{"compound": "C₂Ga₂Ta₃V", "space_group": "P3m1, No. 156", "method": "r²SCAN", "absolute local spin moment on V including SOC [μ_B]": 0.31}
{"compound": "Bi₂Sc₅Sn₂", "space_group": "Cmce, No. 64", "method": "r²SCAN", "absolute local spin moment on Sc including SOC [μ_B]": 0.15, "net spin magnetic moment including spin–orbit interaction [μB per formula unit]": 1.15}
{"compound": "FeNaO₆Te₂", "space_group": "Pbca, No. 61", "method": "r2SCAN+U", "absolute local spin moment on Fe including SOC [μ_B]": 3.96}
{"compound": "AuBr₄Pu", "space_group": "C2/c, No. 15", "method": "r2SCAN+rVV10", "absolute local spin moment on Pu including SOC [μ_B]": 4.64}
{"compound": "AuCu3-type UGe3", "space_group": "Pm-3m", "method": "r²SCAN", "absolute local spin moment on U including SOC [μ_B]": 1.54}
{"compound": "Br₈Ga₂NpPb", "space_group": "P2/m, No. 10", "method": "r2SCAN+rVV10", "absolute local spin moment on Np including SOC [μ_B]": 2.85}
{"compound": "TiAu4", "space_group": "I4/m", "method": "r²SCAN", "absolute local spin moment on Ti including SOC [μ_B]": 0.53}
{"compound": "VPt3Zn2", "space_group": "P4/mmm", "method": "r²SCAN", "absolute local spin moment on V including SOC [μ_B]": 1.58}
{"compound": "Am₂O₆TaV", "space_group": "P2₁/c, No. 14", "method": "r2SCAN+U", "absolute local spin moment on Am including SOC [μ_B]": 5.61, "absolute local spin moment on V including SOC [μ_B]": 2.12, "net spin magnetic moment including spin–orbit interaction [μB per formula unit]": 9.69}
{"compound": "FeIr₃Y₂", "space_group": "R3̄m, No. 166", "method": "r²SCAN", "absolute local spin moment on Fe including SOC [μ_B]": 2.93}
{"compound": "Cs2UBr2F4", "space_group": "Immm", "method": "r2SCAN+U", "absolute local spin moment on U including SOC [μ_B]": 1.51, "net spin magnetic moment including spin–orbit interaction [μB per formula unit]": 1.88}
{"compound": "YCm4N5", "space_group": "I4/m", "method": "r²SCAN", "Cm spin moment magnitude (with SOC) [μ_B]": 6.29, "net spin magnetic moment including spin–orbit interaction [μB per formula unit]": 27.25}
{"compound": "BrSe₂U", "space_group": "Cmcm, No. 63", "method": "r2SCAN+rVV10", "absolute local spin moment on U including SOC [μ_B]": 1.35, "absolute local spin moment on Se including SOC [μ_B]": 0.15}
{"compound": "Na3Rh2NpS6", "space_group": "C2/m", "method": "r²SCAN", "absolute local spin moment on Np including SOC [μ_B]": 3.16}
{"compound": "CrHf₁₀Sb₅", "space_group": "I422, No. 97", "method": "r²SCAN", "absolute local spin moment on Cr including SOC [μ_B]": 2.82}
{"compound": "FePt2", "space_group": "I4/mmm", "method": "r²SCAN", "absolute local spin moment on Fe including SOC [μ_B]": 3.33, "absolute local spin moment on Pt including SOC [μ_B]": 0.32, "net spin magnetic moment including spin–orbit interaction [μB per formula unit]": 3.86}